First-principles data

double perovskite Cs2BiCuCl6 (space group Fm-3m); r2SCAN+rVV10; volume of the conventional unit cell 1128 Å³; number of atoms in the cell 40
trigonal Cd7HgS6Se2 (space group P3m1, #156); Stillinger-Weber (force field); unit cell volume (16 atoms) 409.0 Å³
hexagonal RbCsBr2 (space group P-6m2, #187); r²SCAN; unit cell volume 179.4 Å³; number of atoms in the cell 4
monoclinic Ag3CdPt6 (space group Pm, #6); PBEsol; unit-cell volume 156.5 Å³; number of formula units Z 1; volume per atom 15.65 Å³
trigonal TiZrHfN3 (space group P3m1, #156); PBEsol; unit cell volume 65.08 Å³; number of formula units Z 1
Mg3ZnS4 (space group Pmn21); r²SCAN; unit-cell volume 349.3 Å³; number of formula units Z 2; volume per atom 21.83 Å³
monoclinic LuNaCl4 (space group P2/c, #13); PBE; unit cell volume (12 atoms) 336.0 Å³
Zr2FeGe2 (space group C2/m); r²SCAN; volume of the unit cell 345.6 Å³; number of formula units Z 4